Mg2MnNbN4 [P2/m, No. 10] by r2SCAN → magnetisation 0.53 T, spin polarisation at Fermi level 34 %
Cs2MgH4 [I4/mmm, No. 139] by r²SCAN0 → calculated band gap 5.01 eV
YAgGe2S4 [P2/m, No. 10] by LDA → volume 19.3 Å³ per atom
Sr(PF6)2 [P-4m2, No. 115] by r²SCAN+SOC → r2SCAN gap with the coupling 8.73 eV
SrRu2Ga5 [Immm, No. 71] by r2SCAN → energy of formation -0.36 eV per atom
MgZr3Ir2NiIn2 [Amm2, No. 38] by PBEsol → bulk modulus 145 GPa
BaMg2P2O8 [P-3, No. 147], in the SrMg2P2O8 lattice by HSE06+BSE → binding energy of the lowest direct exciton 1.154 eV, energy of the lowest bright exciton 5.668 eV, refractive index at 589 nm with excitons 1.649
Mg2Rh2AgZn5 [P4/mbm, No. 127] by r2SCAN → reflectance (450 nm) 47 %, reflectance (550 nm) 57 %, reflectance (633 nm) 67 %, reflectance (650 nm) 68 %
Ga2AlAsSe3 [Cm] by r²SCAN+rVV10 → energy above hull 28 meV/atom, cohesive energy 3.70 eV/atom, density 4.71 g/cm³
Ti4CuO2(10-10) [P-3m1, No. 164] by r2SCAN → surface energy 1.97 J/m²
monoclinic InSe, CB electrons by HSE06+SOC → Seebeck coefficient at 900 K (doping 1e+18 per cm³) -616 μV/K, Seebeck coefficient at 900 K (doping 1e+19 per cm³) -420 μV/K, Seebeck coefficient at 900 K (doping 1e+20 per cm³) -241 μV/K, Seebeck coefficient at 900 K (doping 1e+21 per cm³) -118 μV/K
Rh2O3(II) by r2SCAN → vibrational free energy (50 K) 77 meV/atom, vibrational free energy (100 K) 76 meV/atom, vibrational free energy (200 K) 71 meV/atom, vibrational free energy (298 K) 59 meV/atom, vibrational free energy (600 K) -11 meV/atom, vibrational free energy (1000 K) -159 meV/atom
C12H12I2N2Zn [C2/c, No. 15] by HSE06 → calculated least direct gap 3.33 eV, calculated band gap with spin-orbit coupling 3.11 eV, calculated least direct gap with spin-orbit coupling 3.11 eV
PaCu4Si3 [P4/mmm, No. 123] by r2SCAN → mean Bader charge (Pa) 1.67 e, mean Bader charge (Cu) -0.18 e, mean Bader charge (Si) -0.31 e
Y2PdAu [P4/mmm] by r2SCAN → states at the Fermi level 0.65 per eV per atom
Pb3CdS2Se2 [R3m, No. 160], -3% axial strain in the [11-20] direction by r2SCAN → lowest optical phonon at the zone centre (negative if imaginary) 23.01 cm⁻¹